Simulation summary

HfTe2 [P-3m1] was studied in DFT-LDA, where its unit cell volume equals 82.36 Å³, its number of atoms in the cell equals 3 and its volume per atom equals 27.45 Å³.
Ga3Ni3RuFe2Mn3 [Imm2] was studied in PET-OMat-S (machine-learned potential), where its unit cell volume (24 atoms) equals 294.1 Å³.
ZnNi3O4 [Pm-3m] was studied in r²SCAN+U, where its unit cell volume (Z = 1) equals 74.32 Å³.
Within PBE+D3(BJ), CrWAs2Cl2 [P-6m2] is found to have a unit cell volume (Z = 1) of 102.5 Å³.